First-principles data

Fd-3m Lu2Ti2O7(110) on Fm-3m HfO2(110) | r2SCAN+rVV10 with HSE06 band edges | ΔE_v (film relative to the substrate): -0.777 eV | ΔE_c (film relative to the substrate): -1.94 eV
Sc4HfIn5 (P4/mmm) | r²SCAN | volume per atom: 22.0 Å³ per atom